Computed values

1. ZrIrBe in Pmma: r2SCAN meta-GGA magnetization M 0.0 μ_B/atom
2. V5Pt4Ga in P4/mmm: r2SCAN meta-GGA magnetization M 0.0 μ_B/atom
3. Co5Cu4Ge2Sb in P3m1: OFR2 magnetization M 0.4 μ_B/atom
4. SmP3O9 (samarium(III) metaphosphate) in C2221: r2SCAN+rVV10 (remark: 4f moments left out) magnetization M 0.0 μ_B/atom
5. Fe3Pt in P2/m: HSE06 hybrid DFT magnetization M 2.4 μ_B/atom [lab value: Fe3Pt (Cu3Au (L1_2) type, ordered, Pm-3m): saturation moment per atom = 2.2 μB (extrapolated to 0 K, magnetization)]
6. Hf5C2 in I41/a: r2SCAN meta-GGA magnetization M 0.0 μ_B/atom
7. Rb2TaI2Br4 in Fmmm: r2SCAN+rVV10 magnetization M 0.0 μ_B/atom
8. O1-lithium titanium disulfide: r2SCAN meta-GGA magnetization M 0.2 μ_B/atom
9. NiV3(PO4)4 in Pm: r2SCAN+U magnetization M 0.3 μ_B/atom
10. AgMo3O6(PO4)2 in P21/m: r2SCAN+U (remark: the magnetic order is undecided) magnetization M 0.1 μ_B/atom
11. Li3AcAs2 in P-3m1: r2SCAN meta-GGA magnetization M 0.0 μ_B/atom
12. NiBiF5 in C2/c, collinear uudd ordering: LDA+U magnetization M 0.0 μ_B/atom
13. CaMn2P2 in P-3m1: DFT (PBEsol) magnetization M 0.7 μ_B/atom
14. K2CaNpTe4 in P2/m: r2SCAN+rVV10 magnetization M 0.0 μ_B/atom
15. SrCa3Lu8O16 in P-4m2: r2SCAN meta-GGA magnetization M 0.0 μ_B/atom
16. Cu4AgZn4Ga in P4/m: r2SCAN+rVV10 magnetization M 0.0 μ_B/atom